Calculated properties

When triclinic Co3FeF12 [P-1] is calculated with r2SCAN+U, the theoretical density is 3.36 g/cm3 and the ΔE vs. competing phases is 17 meV/atom.
When NpP2O7 [Pa-3] is calculated with r2SCAN meta-GGA, the effective density of states in the valence band at room temperature is 3.5e+20 cm⁻³, the ΔE to next VB (same spin) is 0.00 eV and the ΔE to VB top of opposite spin is 1.67 eV.
We ran HSE06+SOC on conduction electrons in monoclinic HfS3 [P21/m] and found that its (PF/τ)_max (300 K) is 8.2 ×10¹⁰ W/(m K² s), its (PF/τ)_max (600 K) is 16 ×10¹⁰ W/(m K² s) and its (PF/τ)_max (900 K) is 32 ×10¹⁰ W/(m K² s).
When the LaInO3(001)–Au(111) interface is calculated with r2SCAN+rVV10 (remark: this method failed a lab check: a work of adhesion's change between two substrates), the W_sep is 0.91 J/m^2, the adhesion work (no more than twice the surface energy of the metal) is 0.91 J/m^2 and the equilibrium contact angle is 105 deg.
When rhombohedral BaCa6O(PO4)4 [R-3m] is calculated with HSE06 hybrid DFT, the computed smallest direct band-gap energy Eg,dir is 6.06 eV and the computed energy gap including spin-orbit interaction is 6.06 eV.
When anatase-type SnO2 is calculated with rigid-ion Morse (force field), the Debye characteristic temperature from elastic data is 459.9 K. In experiments on SnO2 (rutile, P42/mnm), the Debye temperature is 563 K.
We ran r2SCAN meta-GGA on orthorhombic PtGeS [Pca21] and found that its wavenumber of the most intense infrared band is 224 1/cm, its highest infrared intensity among the vibrational modes is 154 km/mol, its total IR intensity is 753 km/mol and its highest longitudinal-optic (LO) polar mode frequency is 364 1/cm.
When orthorhombic ordered CdSe0.6Te0.4 [Imm2] is calculated with r2SCAN meta-GGA, the lowest zone-centre optic mode frequency (negative when imaginary) is 30.26 1/cm.
We ran r2SCAN meta-GGA on a P substitutional on O (PO) (3-fold site) in cubic ordered Hf0.75Ti0.25O2 [P-43m] (1 in every 16 substituted) and found that its energy of substitution is 8.75 eV.
We ran HSE06 hybrid DFT on a missing N atom (VN) in hexagonal Sr3Co(CN)3 [P63/m] and found that its trap level Et − Ev (+/0) is 0.68 eV, its trap depth Ec − Et (+/0) is 1.01 eV, its trap level Et − Ev (0/-) is 1.41 eV, its trap depth Ec − Et (0/-) is 0.28 eV, its trap level Et − Ev (-/2-) is 1.53 eV and its trap depth Ec − Et (-/2-) is 0.15 eV.
We ran r2SCAN+rVV10 on Pb5InBr11 [C2/m] and found that its minimum lead–bromine bond distance d_min is 2.96 Å and its minimum indium–bromine bond distance d_min is 3.68 Å.
We ran r2SCAN+rVV10 on amorphous Ge–Sb–Se (14 at.% Ge, 23 at.% Sb and 63 at.% Se) (remark: a learned potential made the glass; this method failed its lab check; its conductivities tend to be low) and found that its κ at room temperature in the Allen-Feldman model is 0.146 W/(m K) and its thermal diffusivity D at room temperature is 0.114 mm²/s.
When monoclinic Sr2Au2Zn3 [C2/m] is calculated with r2SCAN meta-GGA, the electronic DOS at the Fermi energy is 0.50 per eV per atom.
We ran HSE12s on trigonal ordered TiS1.5Te0.5 [P3m1] (pressurized to 2 GPa) and found that its computed band gap is 0.00 eV.
When orthorhombic TiGeSi [Cmcm] is calculated with r2SCAN meta-GGA, the theoretical density is 5.42 g/cm3, the cohesive energy is 4.86 eV/atom and the electronic DOS g(EF) is 0.278 per eV per atom.
We ran optB88-vdW on monoclinic MgCd2Zn6 [C2/m] and found that its mean density of states in a window of roughly ±0.2 eV centred on EF is 0.257 states/eV per atom.